Simulation summary

Task: estimate the r2SCAN result for Ba4TiN4 [P-1].
Answer: energy above hull 44 meV/atom, cohesive energy 4.58 eV/atom and density 5.68 g/cm³

Q: What does PBE0 give for KH [Fm-3m]?
A: The computed least direct gap is 5.21 eV.

Q: What does r2SCAN give for Ag1 Mg1 Y1 Zn1 [F-43m]?
A: The reflectance (450 nm) is 42 %, the reflectance (550 nm) is 33 %, the reflectance (633 nm) is 52 % and the reflectance (650 nm) is 56 %.

Task: estimate the LDA result for N10 Sc8 W1 [C2/m].
Answer: bulk modulus 220 GPa

Q: What does LAK give for CsInTe2 [C2/c]?
A: The energy of formation is -0.94 eV/atom.

Task: estimate the r2SCAN result for AgAu6Ga [Amm2].
Answer: interband ε2 (0.5 eV) 93, interband ε2 (0.75 eV) 68, interband ε2 (1 eV) 54, interband ε2 (1.25 eV) 27, interband ε2 (1.5 eV) 15 and interband ε2 (2 eV) 8.2

Task: estimate the PBEsol result for C1 N3 Ti4 [P2/c].
Answer: highest phonon energy 85 meV

Q: What does r2SCAN + spin-orbit coupling give for holes in Ag1 P3 Se6 [C2] (remark: The undoped crystal's own electrons and holes change the coefficient by 10 μV/K or more up to 10¹⁸ per cm³ at 900 K, and the second set's often at heavier doping and lower temperature too. Those values hang on the gap, and on giving electrons and holes the same relaxation time. r2SCAN usually makes a gap too narrow. HSE06 gives these bands a gap of 1.38 eV)?
A: The Seebeck coefficient at 600 K (doping 1e+18 per cm³) is 574 μV/K, the Seebeck coefficient at 600 K (doping 1e+19 per cm³) is 378 μV/K, the Seebeck coefficient at 600 K (doping 1e+20 per cm³) is 199 μV/K and the Seebeck coefficient at 600 K (doping 1e+21 per cm³) is 87 μV/K.